Computed values

crystal, space group, method, result
Al34GdBN36, P3m1, r2SCAN, crystal density 3.48 g/cc; energy above the convex hull of competing phases 73 meV atom⁻¹; cohesive energy per atom 5.79 eV per atom
Ac2Ce2O7, Fd-3m, r2SCAN, V/N 16.8 A^3/atom
Au4Y3La2, P2_1/c, r2SCAN, formation energy from the elements -0.82 eV per atom
MnNa6Cl8, Fm-3m, r2SCAN+U, average net Bader charge per Na atom 0.88 e; average net Bader charge per Mn atom 1.45 e; average net Bader charge per Cl atom -0.84 e